Calculated properties

crystal & symmetry & theory & result \\
\hline
YPdPtAu & Pmmm & r²SCAN & V$_{zz}$ at the Y nucleus -2.62 ×10²¹ V/m²; asymmetry parameter of the electric field gradient at Y 0.74; V$_{zz}$ at the Pd nucleus -8.67 ×10²¹ V/m²; asymmetry parameter of the electric field gradient at Pd 0.19; magnitude of e²qQ/h at the Pd site 138 MHz; highest NQR transition frequency for Pd 41.2 MHz \\
Ba$_{12}$IrPd$_6$ & R$\bar{3}$ & r²SCAN & V$_{zz}$ at the Pd nucleus 4.76 ×10²¹ V/m²; asymmetry parameter of the electric field gradient at Pd 0.70; magnitude of e²qQ/h at the Pd site 76.0 MHz; highest NQR transition frequency for Pd 21.1 MHz \\
Ge(SeO3)2 & Pa-3 & r²SCAN & V$_{zz}$ at the O nucleus 14.9 ×10²¹ V/m²; asymmetry parameter of the electric field gradient at O 0.48; magnitude of e²qQ/h at the O site 9.23 MHz; highest NQR transition frequency for O 2.66 MHz \\
Cs$_2$TlInF$_6$ & Fm$\bar{3}$m & r²SCAN & V$_{zz}$ at the Cs nucleus 0.00 ×10²¹ V/m²; V$_{zz}$ at the Tl nucleus 0.00 ×10²¹ V/m²; V$_{zz}$ at the In nucleus 0.00 ×10²¹ V/m²; V$_{zz}$ at the F nucleus 7.23 ×10²¹ V/m²; asymmetry parameter of the electric field gradient at F 0.00 \\